[r2SCAN] rhombohedral Ca-La-Zn-In compound Ca2LaZn2In2 (space group No. 166): product of resistivity and electron mean free path along the least favourable axis = 39.4 ×10⁻¹⁶ Ω m²